First-principles data

| formula | symmetry | method | result |
|---|---|---|---|
| Mo<sub>6</sub>Ta<sub>2</sub>Nb | P-31m | DFT-r2SCAN | unit cell volume (9 atoms) 146.8 Å³; volume per atom 16.31 Å³ |
| Zr<sub>8</sub>PdP<sub>4</sub>Se<sub>8</sub> | R-3m | DFT-r2SCAN | conventional cell volume (hexagonal axes) 1366 Å³; number of atoms in the cell 63 |
| Ga<sub>4</sub>Ni<sub>3</sub>Si<sub>3</sub> | Im-3m | DFT-r2SCAN | unit cell volume (40 atoms) 558.8 Å³; volume per atom 13.97 Å³ |
| Al<sub>4</sub>WV<sub>3</sub>Nb<sub>4</sub> | P2/m | MACE-MPA-0 (machine-learned potential) | unit cell volume 192.8 Å³; number of atoms in the cell 12 |
| K2SeCl2Br4 | I4/m | MACE-MPA-0+D3(BJ) (machine-learned potential) | unit cell volume (Z = 2) 549.5 Å³; volume per atom 30.53 Å³ |
| ZnNiMg<sub>2</sub> | Fm-3m | DFT-PBEsol | volume of the unit cell (Z = 4) 242.3 Å³; volume per atom 15.14 Å³ |
| Pt8SiGe3 | P4/mmm | DFT-PBE | unit cell volume 201.1 Å³; number of formula units Z 1 |
| Sn<sub>2</sub>LuLa<sub>2</sub> | Immm | DFT-PBEsol | unit cell volume (10 atoms) 303.2 Å³ |
| SbAlO3 | R3m | DFT-HSE06 | unit cell volume (hexagonal axes) 170.3 Å³; number of formula units Z 3 |
| PdInSn | R3m | PET-OMat-S (machine-learned potential) | unit-cell volume (hexagonal axes) 199.2 Å³; number of atoms in the cell 9 |
| TaWCo3Cu | R3m | r2SCAN+rVV10 | unit cell volume (hexagonal axes, Z = 3) 228.0 Å³; volume per atom 12.66 Å³ |
| Y3ScSb2 | Immm | r2SCAN+rVV10 | conventional cell volume (Z = 2) 322.0 Å³ |
| AuSe | I4/m | DFT-PBEsol | conventional cell volume (16 atoms) 384.5 Å³ |
| Zn<sub>4</sub>CdO<sub>2</sub>Te<sub>3</sub> | R3m | DFT-r2SCAN | unit cell volume (hexagonal axes, 30 atoms) 670.8 Å³ |
| SnHf<sub>2</sub> | I4/mmm | DFT-HSE06 | unit cell volume (Z = 2) 130.6 Å³ |
| Ag<sub>2</sub>MgSiS<sub>4</sub> | I-42m | DFT (LDA) | conventional cell volume 326.8 Å³; number of formula units Z 2 |